Simulation summary

| crystal | symmetry | case | functional | remark | result |
|---|---|---|---|---|---|
| BiTe2 | C2/m | - | r2SCAN+D3(BJ) | - | volume 35 Å³/atom |
| Th2AlH4 | I4/mcm | holes | r2SCAN with spin–orbit coupling | The undoped crystal's own electrons and holes change the coefficient by 10 μV/K or more up to 10²¹ per cm³ at 300 K, up to 10²¹ at 600 K and up to 10²¹ at 900 K, and the second set's often at heavier doping and lower temperature too. Those values hang on the overlap, and on giving electrons and holes the same relaxation time. r2SCAN can close a real gap. HSE06 gives these bands no gap | Seebeck coefficient at 600 K (doping 1e+18 per cm³) 6 μV/K; Seebeck coefficient at 600 K (doping 1e+19 per cm³) 6 μV/K; Seebeck coefficient at 600 K (doping 1e+20 per cm³) 6 μV/K; Seebeck coefficient at 600 K (doping 1e+21 per cm³) 4 μV/K |
| ordered In0.25Ga0.5Al0.25As | I-42m | - | DD-RSH-CAM | - | calculated band gap 1.2 eV |
| chalcopyrite AgInSe2 | I-42d | Pt substituting for In, 1 in 8 | r2SCAN+D3(BJ) | doubtful: it includes the strain energy of another functional's geometry | substitution energy 2.9 eV |
| ordered Sn0.25Ge0.5Si0.25O2 | Cmmm | +0.8% uniaxial strain parallel to [010] | HSE06@PBE | - | calculated smallest direct gap 3.731 eV |
| Np(SeO3)2 | P2_1/c | - | r2SCAN+U | - | sizes of spin moments (with spin-orbit coupling, Np) 2.49 μB; net spin moment (with spin-orbit coupling) 2.86 μB per formula unit |
| Sr10Ge6F | I-42m | - | r²SCAN | - | volume 31 Å³/atom |
| FrYbI3 | Cmcm | - | r2SCAN+rVV10 | - | formation energy -1.8 eV/atom |